DFT results

With HSE06 hybrid DFT, we obtain for Zn<sub>2</sub>CuAg (space group Pmmn, no. 59) (remark: doubtful: it relaxed to a cell whose proportions differ from the given one's by over 8%) a unit cell volume of 116.8 Å³, a number of atoms in the cell of 8 and a volume per atom of 14.60 Å³.
Calculations on OsCr<sub>3</sub>Li<sub>2</sub>O<sub>8</sub> (space group R-3m, no. 166) with r2SCAN meta-GGA yield a unit-cell volume (hexagonal axes, 42 atoms) of 431.8 Å³.
With MACE-MPA-0+D3(BJ) (machine-learned potential), we obtain for Ti<sub>2</sub>N<sub>2</sub>O (space group Cmc2<sub>1</sub>, no. 36) a volume of the conventional unit cell of 319.7 Å³ and a number of atoms in the cell of 20.
Calculations on SnHgAgCuSe<sub>4</sub> (space group I-4, no. 82) with DFT (PBEsol) yield a volume of the unit cell (Z = 2) of 410.6 Å³.
Calculations on InSc<sub>2</sub>Mg (space group Cmcm, no. 63) with r²SCAN+rVV10+SOC yield a unit cell volume of 354.9 Å³ and a number of atoms in the cell of 16.
Calculations on Ni<sub>2</sub>ErSi<sub>2</sub> (space group I4/mmm, no. 139) with r2SCAN meta-GGA yield a cell volume V of 144.9 Å³ and a number of atoms in the cell of 10.
Calculations on NaLaO<sub>2</sub> (space group R-3m, no. 166) with DFT (PBE) yield a unit-cell volume (hexagonal axes, Z = 3) of 244.2 Å³ and a volume per atom of 20.35 Å³.
Calculations on ScLaZnO<sub>4</sub> (space group I4mm, no. 107) with DFT (PBEsol) yield a unit cell volume (Z = 2) of 174.7 Å³.
Calculations on CdHgC4N4S4 (space group I-4) with DFT (PBEsol) yield a unit cell volume of 598.7 Å³ and a number of formula units Z of 2.
Calculations on TiAsTe (space group Immm, no. 71) with DFT (PBEsol) yield a cell volume of 234.6 Å³ and a number of atoms in the cell of 12.
With r2SCAN meta-GGA, we obtain for Ti<sub>2</sub>ScO<sub>5</sub> (space group C2/c, no. 15) a volume of the unit cell of 355.8 Å³ and a number of formula units Z of 4.
Calculations on MnFeCoRh (space group F-43m) with r2SCAN meta-GGA yield a cell volume V (Z = 4) of 204.0 Å³ and a volume per atom of 12.75 Å³.
Calculations on Pt<sub>2</sub>ZrS<sub>6</sub> (space group C2/m, no. 12) with HSE06+D3 yield a unit-cell volume (18 atoms) of 365.8 Å³.
With SevenNet-0 (machine-learned potential), we obtain for La2MnIr3As4 (space group P-4m2) a cell volume of 192.0 Å³, a number of atoms in the cell of 10 and a volume per atom of 19.20 Å³.
With DFT (PBEsol), we obtain for InAg<sub>3</sub> (space group Cmmm, no. 65) a volume of the unit cell (Z = 2) of 146.6 Å³ and a volume per atom of 18.33 Å³.
With r²SCAN+rVV10, we obtain for Mg<sub>3</sub>TeSe<sub>2</sub> (space group Imm2, no. 44) a unit cell volume (Z = 2) of 339.5 Å³.
Calculations on NpScLi<sub>2</sub>Cl<sub>8</sub> (space group P2/m, no. 10) with r²SCAN+rVV10 yield a conventional cell volume (12 atoms) of 286.4 Å³.
With r2SCAN meta-GGA, we obtain for IrLa<sub>2</sub> (space group Pnnm, no. 58) a volume of the unit cell (Z = 2) of 202.1 Å³.
Calculations on 3R-copper indium oxide with PBE+U yield a cell volume (hexagonal axes, 12 atoms) of 174.1 Å³.
With r2SCAN meta-GGA, we obtain for ErKO<sub>2</sub> (space group R-3m, no. 166) a unit cell volume (hexagonal axes) of 186.5 Å³ and a number of formula units Z of 3.
Calculations on Fe<sub>8</sub>W<sub>3</sub>Hf (space group P3m1, no. 156) with r2SCAN meta-GGA yield a cell volume (12 atoms) of 159.5 Å³.
With r²SCAN+U, we obtain for NiTiB<sub>2</sub>O<sub>6</sub> (space group R-3, no. 148) a volume of the unit cell (hexagonal axes, Z = 3) of 269.1 Å³.
With r2SCAN meta-GGA, we obtain for Be<sub>2</sub>LiBO<sub>4</sub> (space group I-4, no. 82) a unit cell volume of 110.6 Å³, a number of atoms in the cell of 16 and a volume per atom of 6.910 Å³.
With r²SCAN+U, we obtain for MnF<sub>2</sub> (manganese(II) fluoride) (space group P4<sub>2</sub>/nmc, no. 137) a unit cell volume (6 atoms) of 70.26 Å³.
Calculations on Y<sub>2</sub>CSe (space group R-3m, no. 166) with r2SCAN meta-GGA yield a conventional cell volume (hexagonal axes, Z = 3) of 242.5 Å³.
With r2SCAN meta-GGA, we obtain for MgIn2N2 (space group R-3m) a cell volume V (hexagonal axes, 15 atoms) of 217.8 Å³.
With r2SCAN meta-GGA, we obtain for spinel magnesium indium selenide a volume of the unit cell (56 atoms) of 1457 Å³.
Calculations on ordered W<sub>0.75</sub>Mo<sub>0.25</sub>S<sub>0.75</sub>Se<sub>1.25</sub> (space group Cm, no. 8) with PBE+D3(BJ) yield a unit cell volume of 453.8 Å³ and a number of atoms in the cell of 24.
Calculations on PdWNbZr (space group Immm, no. 71) with HSEsol yield a unit cell volume (Z = 4) of 269.2 Å³.
Calculations on Pd2Te3S (space group P21) with r²SCAN+rVV10 yield a cell volume (12 atoms) of 300.0 Å³ and a volume per atom of 25.00 Å³.
Calculations on perovskite VGdO<sub>3</sub> with r²SCAN+U yield a unit-cell volume (Z = 4) of 230.6 Å³.
With DFT (PBEsol), we obtain for ordered In<sub>0.2</sub>Al<sub>0.8</sub>P<sub>0.2</sub>As<sub>0.8</sub> (space group Cm, no. 8) a cell volume V (20 atoms) of 465.4 Å³ and a volume per atom of 23.27 Å³.